Compound & Space group & Case & Theory & Result \\
\hline
tetragonal spinel copper manganite(101) surface & - & outermost layer Cu, subsurface 3 O & r²SCAN & workfunction 5.62 eV \\
Cd$_{5}$OS$_{4}$(312) surface & I$\bar{4}$ & - & r²SCAN & specific surface energy 0.51 J/m^2 \\
Ti$_{10}$BSb$_{6}$ & P$\bar{3}$1m & - & r²SCAN & reflectance (λ = 450 nm) 43 %; reflectance (λ = 550 nm) 50 %; reflectance (λ = 633 nm) 49 %; reflectance (λ = 650 nm) 49 % \\
Sc2W3O12 & Pbcn & - & r²SCAN & B/G 1.41; longitudinal speed of sound 3.93 km/s; shear sound velocity 2.37 km/s; average speed of sound 2.62 km/s; Θ$_{D}$ 296 K; minimum lattice thermal conductivity 0.69 W/(m K) \\
Sr$_{3}$Ni$_{4}$Sn$_{4}$ & I$\bar{4}$3m & - & r²SCAN & reflectance (λ = 450 nm) 46 %; reflectance (λ = 550 nm) 49 %; reflectance (λ = 633 nm) 53 %; reflectance (λ = 650 nm) 53 % \\
europium & Cmme & - & r²SCAN & electron occupation of the 5d subshell per europium atom 1.3; occupied Eu 5d band center relative to the Fermi level -0.99 eV; electron occupation of the 4f subshell per europium atom 6.9; occupied Eu 4f band center relative to the Fermi level -0.56 eV \\
CuCrAs$_{2}$S$_{6}$ & P$\bar{3}$1c & - & HSE & theoretical VBM–CBM gap 1.46 eV \\
AgSbTe2 & R-3m & (10-11) surface, ending in half a plane of Sb over Te & r2SCAN+rVV10 & workfunction 4.32 eV \\